| Formula | Space group | Theory | Result |
|---|---|---|---|
| Ta2O5 | Pmmn | DFT (PBE) | conventional cell volume 194.3 Å³; number of formula units Z 2 |
| P4SeS5 | C2221 | DFT (r2SCAN) | volume of the unit cell (40 atoms) 1195 Å³ |
| orthorhombic InPd₄Ti₃ | Pmma, no. 51 | DFT (r2SCAN) | volume of the conventional unit cell (16 atoms) 256.0 Å³ |
| Cd2Ca2AsPCl2 | Pmm2 | DFT (PBE) | cell volume V (Z = 1) 228.2 Å³ |
| orthorhombic TaBa₂O₃N | Cmcm, no. 63 | DFT (r2SCAN) | cell volume V (Z = 4) 456.1 Å³ |
| NaLiAgP | F-43m | PBEsol+D3(BJ) | cell volume V 240.8 Å³; number of formula units Z 4 |
| tetragonal ZrHfSi₂As₂ | P4mm, no. 99 | DFT (r2SCAN) | unit-cell volume (6 atoms) 107.4 Å³ |
| rhombohedral Ru₄Mn₂NbTa | R3̄m, no. 166 | MACE-MPA-0 (machine-learned potential) | unit-cell volume (hexagonal axes, 24 atoms) 359.3 Å³ |
| rhombohedral CuNiMn₂Sb₂ | R3m, no. 160 | DFT (PBEsol) | volume of the unit cell (hexagonal axes) 309.5 Å³; number of formula units Z 3 |
| rhombohedral PbSiGe₂ | R3m, no. 160 | PET-OMat-S (machine-learned potential) | unit cell volume (hexagonal axes, 12 atoms) 327.8 Å³ |
| Ag2Ga | Cmcm | DFT (PBEsol) | unit cell volume (Z = 4) 196.8 Å³ |
| AgAl5 | C2/m | DFT (r2SCAN) | volume of the conventional unit cell (12 atoms) 195.4 Å³; volume per atom 16.28 Å³ |
| monoclinic C₆I₆ | P2₁/c, no. 14 | r2SCAN+D3(BJ) | conventional cell volume 610.3 Å³; number of atoms in the cell 24 |
| triclinic C₁₄H₁₉IN₂ | P1̄, no. 2 | r2SCAN+rVV10 | unit-cell volume (Z = 2) 686.2 Å³ |
| Sr2ZrTiO6 | Fm-3m | vdW-DF3-opt2 | unit-cell volume 522.1 Å³; number of atoms in the cell 40 |
| rhombohedral Ga₂PdO₃ | R3m, no. 160 | DFT (r2SCAN) | unit cell volume (hexagonal axes, Z = 3) 216.5 Å³ |
| tetragonal InPS₄ | I4̄, no. 82 | vdW-DF3-opt2 | volume of the conventional unit cell (12 atoms) 287.3 Å³ |
| orthorhombic CrMoV₂ | Cmmm, no. 65 | vdW-DF2 | cell volume 113.3 Å³; number of atoms in the cell 8 |
| Hg2CdZnO4 | I-42m | PET-OMat-S (machine-learned potential) | cell volume 263.3 Å³; number of formula units Z 2 |
| tetragonal Zn₂PtNi₅ | P4̄m2, no. 115 | DFT (r2SCAN) | volume of the conventional unit cell 94.00 Å³; number of atoms in the cell 8 |
| SOD-MgO | - | PET-OMAD-S (machine-learned potential) | unit cell volume (Z = 6) 175.2 Å³ |
| monoclinic Ni₂Ir₈V | C2/m, no. 12 | DFT (PBEsol) | conventional cell volume 293.2 Å³; number of formula units Z 2; volume per atom 13.33 Å³ |
| orthorhombic Pd₃NiLa₂As₄ | C222, no. 21 | DFT (PBEsol) | cell volume V 369.0 Å³; number of formula units Z 2 |
| hexagonal SnNi₃ | - | DFT (r2SCAN) | unit cell volume (Z = 2) 100.3 Å³ |
| orthorhombic ordered Cs₀.₅Rb₀.₅C | Pnma, no. 62 | DFT (r2SCAN) | unit-cell volume (16 atoms) 467.0 Å³ |
| hexagonal AlTa₄C₃ | P6₃/mmc, no. 194 | revPBE+D3 | conventional cell volume (16 atoms) 199.5 Å³ |
| tetragonal NiTi₂ | I4/mcm, no. 140 | DFT (LDA) | cell volume V (12 atoms) 166.1 Å³ |
| rhombohedral Hg₃CdSn₄Se₈ | R3m, no. 160 | BEEF-vdW | unit cell volume (hexagonal axes, 48 atoms) 1673 Å³ |
| cubic Pd₇Te | Fm3̄m, no. 225 | DFT (r2SCAN) | volume of the conventional unit cell 501.9 Å³; number of atoms in the cell 32 |
| trigonal SiGe | P3m1, no. 156 | GFN1-xTB (tight binding) | cell volume V 138.3 Å³; number of formula units Z 3 |
| hexagonal AlMoTiN | P6̄m2, no. 187 | hybrid DFT (HSE06) | volume of the unit cell (8 atoms) 103.3 Å³; volume per atom 12.92 Å³ |
| rhombohedral InAgPdBa | R3m, no. 160 | WC | unit cell volume (hexagonal axes, 12 atoms) 319.4 Å³ |